Calculated properties

[r2SCAN+rVV10] BaBe2Se3 [Cmcm], (110) facet: surface energy σ = 0.45 J m-2
[DFT-PBE] In3AlGaN2Sb3 [Cm], (010) facet, 8.0 Å slab: surface energy σ = 0.19 J m-2